Calculated properties

Crystal, Symmetry, Method, Conventional cell volume [Å³], Number of formula units Z
C15 Al2Sc, #227, vdW-DF2, 443.8, 8